Compound; Symmetry; Theory; Result
ZnFeTi(PO4)3; R3c; r2SCAN+U; "maximum sphere-projected spin moment 4.00 μ_B; splitting between spin-up and spin-down bands averaged over the top 1 eV of filled states 0.009 eV; mean spin splitting ⟨ΔEs⟩ of the empty bands (lowest 1 eV) 0.004 eV; altermagnetic stabilisation energy, min E_other − min EAM 5.7 meV per magnetic atom"
Cs1 Li1 Mn1 S2; No. 119; r2SCAN meta-GGA; maximum sphere-projected spin moment 4.10 μ_B
Bi2 In1 Ni1 O6; No. 7; r2SCAN+U; "maximum sphere-projected spin moment 1.69 μ_B; splitting between spin-up and spin-down bands averaged over the top 1 eV of filled states 0.039 eV; mean spin splitting ⟨ΔEs⟩ of the empty bands (lowest 1 eV) 0.021 eV"
Cl1 Eu1 O3 Se1; No. 62; r2SCAN meta-GGA; "maximum sphere-projected spin moment 5.95 μ_B; altermagnetic stabilisation energy, min E_other − min EAM -21 meV per magnetic atom"
Cr1 O2 Si1; No. 13; r2SCAN+U; maximum sphere-projected spin moment 2.41 μ_B
TiCoCu; Cmcm; r2SCAN meta-GGA; maximum sphere-projected spin moment 1.02 μ_B
As2 Cs4 Mn1 S8; No. 2; r2SCAN+rVV10; maximum sphere-projected spin moment 4.38 μ_B
Rb2CeNpO6; Fm-3m; r2SCAN+U; maximum sphere-projected spin moment 1.07 μ_B
Fe2 P4 Sr1; No. 139; r2SCAN meta-GGA; maximum sphere-projected spin moment 0.60 μ_B
gamagarite (Ba2FeV2O8(OH)); -; r2SCAN+U; "maximum sphere-projected spin moment 4.02 μ_B; splitting between spin-up and spin-down bands averaged over the top 1 eV of filled states 0.018 eV; mean spin splitting ⟨ΔEs⟩ of the empty bands (lowest 1 eV) 0.004 eV; altermagnetic stabilisation energy, min E_other − min EAM 0.0 meV per magnetic atom"
Mn1 Nb1 P2; No. 62; r2SCAN meta-GGA; "maximum sphere-projected spin moment 2.86 μ_B; altermagnetic stabilisation energy, min E_other − min EAM -48 meV per magnetic atom"
Br2 I4 Pu1 Tl2; No. 2; r2SCAN+U; maximum sphere-projected spin moment 4.20 μ_B
Cr1 H6 Li1 Na2; No. 225; r2SCAN meta-GGA; maximum sphere-projected spin moment 2.10 μ_B
Gd1 In1; No. 123; r2SCAN meta-GGA; maximum sphere-projected spin moment 7.42 μ_B
Br6 K2 Mn1 Pb1; No. 148; r2SCAN+U+rVV10; maximum sphere-projected spin moment 4.55 μ_B
Co2 Ru1 Sc4; No. 166; r2SCAN meta-GGA; maximum sphere-projected spin moment 0.69 μ_B